DFT results

CaLa3Mg5 [#187]; r2SCAN; unit-cell volume: 1370 Å³; number of atoms in the cell: 45; volume per atom: 30.45 Å³
MgHfO3 [#148]; r2SCAN; cell volume V (hexagonal axes): 342.6 Å³; number of formula units Z: 6
Hf3TiRu4 [Pmmm]; r2SCAN; unit cell volume: 130.2 Å³; number of formula units Z: 1
Cd2Gd [#227]; PBEsol; cell volume (24 atoms): 563.3 Å³